Simulation summary

formula; space group; theory; remark; total spin moment [μB per formula unit]
GeSi₃O₈; Immm, orthorhombic; r2SCAN; -; 0.00
Cr₃Fe₂LiO₈; R3m, rhombohedral; r2SCAN+U; -; 0.00
CdBiTlTe₃; P3̄m1, trigonal; r2SCAN+rVV10; -; 0.00
Pd₁₅TaSe₃₂; P1, triclinic; r2SCAN; -; 0.00
HgAg₃Cl₆; P2₁/c, monoclinic; r2SCAN+rVV10; -; 0.00
K3CoNiO4; Cmcm; r2SCAN; another spin order may be lower; 2.00
C₁₂H₁₀Cu₂N₄O₈; P2₁/c, monoclinic; r2SCAN+rVV10; -; 0.00
Sc₃AsTe₂; C2/c, monoclinic; r2SCAN; -; 0.00